Simulation summary

Ta3Ca4NaO12 in Im-3m, #229 | GGA-PBEsol | lowest optical phonon at the zone centre (negative if imaginary) -228.6 cm⁻¹ | mean electronic relative permittivity 4.696 | long-wavelength refractive index (mean over directions) 2.167 | birefringence (extraordinary less ordinary index) 0.000